| crystal | space group | method | crystallographic density Dx [g cm⁻³] | atomisation energy per atom [eV per atom] | total DOS at the Fermi energy [per eV per atom] |
|---|---|---|---|---|---|
| hexagonal SiTa₂V₃ | P6₃/mmc | DFT (r2SCAN) | 10.32 | 6.14 | 0.90 |